Crystal, Space group, Functional, Result
orthorhombic MgTe (magnesium telluride), Pmmn, PET-OMat-S (machine-learned potential), unit cell volume (Z = 6) 446.1 Å³
tetragonal CaZrPd2, P4/mmm, PBEsol, unit cell volume (4 atoms) 80.19 Å³